Computed values

We ran r2SCAN meta-GGA on YNi2Al5 in Immm and found that its density is 4.39 g/cm³, its energy above competing phases is 10 meV/atom, its cohesive energy is 4.53 eV/atom and its states at Fermi level is 0.28 per eV per atom. We ran GGA-PBEsol on a neutral Si-on-Pd antisite in Co2PtPdSi4 in Pm (32-atom cell) and found that its mean outward shift of the defect site's first shell of neighbours is 0.002 Å and its largest shift of a host atom is 0.138 Å. We ran PW91 on Nb (uniaxial strain ∥ [110]: -3%, transverse dimensions constant) and found that its density of states within about 0.2 eV of the Fermi level is 1.474 states/eV per atom and its mean Fermi velocity is 5.716 10⁵ m/s. When a nanosheet of VS2 in R-3m (number of layers: 2) is calculated with PBE+D3(BJ), the cleavage energy is 0.6 J/m2.